Computed values

La₃CuN₃ (space group No. 123); DFT-r2SCAN; hull distance: 28 meV per atom; E_coh per atom: 5.58 eV per atom; density of states at the Fermi energy: 0.20 per eV per atom; unrenormalised electronic heat capacity coefficient: 3.29 mJ/(mol K²); density: 6.99 g/cc
Hf2Pt9Sn (space group P4/mmm); DFT-r2SCAN; hull distance: 0.0 meV per atom; E_coh per atom: 6.50 eV per atom; density of states at the Fermi energy: 0.19 per eV per atom; unrenormalised electronic heat capacity coefficient: 5.3 mJ/(mol K²); density: 19.1 g/cc; ΔE_f with SOC: -0.876 eV per atom
Y3Mg5 (space group Cmmm); DFT-r2SCAN; hull distance: 22 meV per atom; E_coh per atom: 2.70 eV per atom; density of states at the Fermi energy: 0.69 per eV per atom; unrenormalised electronic heat capacity coefficient: 13.04 mJ/(mol K²); density: 3.04 g/cc
TbIrGe₂ (space group No. 71); DFT-r2SCAN (remark: 4f levels left out); hull distance: 0.0 meV per atom; density of states at the Fermi energy: 0.29 per eV per atom; unrenormalised electronic heat capacity coefficient: 2.68 mJ/(mol K²); density: 10.87 g/cc; ΔE_f with SOC: -0.884 eV per atom
Cu₅AuGe (space group No. 65); DFT-r2SCAN; hull distance: 103 meV per atom; E_coh per atom: 3.75 eV per atom; density of states at the Fermi energy: 0.36 per eV per atom; unrenormalised electronic heat capacity coefficient: 5.95 mJ/(mol K²); density: 9.97 g/cc; ΔE_f with SOC: 0.074 eV per atom
Ba₃SbO₆ (space group No. 148); DFT-r2SCAN; hull distance: 78 meV per atom; E_coh per atom: 4.96 eV per atom; density of states at the Fermi energy: 0.49 per eV per atom; unrenormalised electronic heat capacity coefficient: 11.7 mJ/(mol K²); density: 5.96 g/cc; ΔE_f with SOC: -2.390 eV per atom
ScMgAu4Al2 (space group R-3m); DFT-r2SCAN; hull distance: 64 meV per atom; E_coh per atom: 3.92 eV per atom; density of states at the Fermi energy: 0.37 per eV per atom; unrenormalised electronic heat capacity coefficient: 6.96 mJ/(mol K²); density: 11.03 g/cc; ΔE_f with SOC: -0.619 eV per atom
HfCu₄Zn₈ (space group No. 139); DFT-r2SCAN; hull distance: 7 meV per atom; E_coh per atom: 2.75 eV per atom; density of states at the Fermi energy: 0.33 per eV per atom; unrenormalised electronic heat capacity coefficient: 10.0 mJ/(mol K²); density: 8.96 g/cc; ΔE_f with SOC: -0.157 eV per atom
CaCuAu₄Zn₂ (space group No. 166); DFT-r2SCAN; hull distance: 88 meV per atom; E_coh per atom: 3.17 eV per atom; density of states at the Fermi energy: 0.31 per eV per atom; unrenormalised electronic heat capacity coefficient: 5.92 mJ/(mol K²); density: 11.73 g/cc; ΔE_f with SOC: -0.354 eV per atom
ordered K₀.₅Na₁.₅ZnGe (space group No. 6); DFT-r2SCAN; hull distance: 22 meV per atom; E_coh per atom: 2.03 eV per atom; density of states at the Fermi energy: 0.02 per eV per atom; unrenormalised electronic heat capacity coefficient: 0.20 mJ/(mol K²); density: 3.17 g/cc
La15In4Sn (space group P4/mmm); DFT-r2SCAN; hull distance: 4 meV per atom; E_coh per atom: 4.01 eV per atom; density of states at the Fermi energy: 1.28 per eV per atom; unrenormalised electronic heat capacity coefficient: 60.4 mJ/(mol K²); density: 6.77 g/cc
BaRhZn2 (space group R-3m); DFT-r2SCAN; hull distance: 23 meV per atom; E_coh per atom: 2.98 eV per atom; density of states at the Fermi energy: 0.47 per eV per atom; unrenormalised electronic heat capacity coefficient: 4.44 mJ/(mol K²); density: 6.56 g/cc